{"formula": "WC-type ZrS", "sg": "P6̄m2", "xc": "DFT (LDA)", "cell volume (Z = 1) [Å³]": 34.07}
{"formula": "K2SiP2", "sg": "Ibam", "xc": "DFT (PBE)", "volume of the conventional unit cell (20 atoms) [Å³]": 554.8}